DFT results

Y2O2IBr (C2/m) was studied in DFT-LDA (remark: doubtful: it includes the strain energy of another functional's geometry), where its E_mix (ref. YOBr and YOI, both R-3m) equals -3.257 meV atom⁻¹.